First-principles data

Ti(SeO3)2 (P21/c); r²SCAN; ω_LO,max: 913 cm-1
magnesium hafnium tungsten oxide MgHfWO₆ (P4₂nm); r²SCAN; ω_LO,max: 877 cm-1
BaMo(PO4)2 (P-1); r²SCAN+U and HSE06; ω_LO,max: 1181 cm-1
beta-nickel oxalate; r²SCAN+U and HSE06; ω_LO,max: 1767 cm-1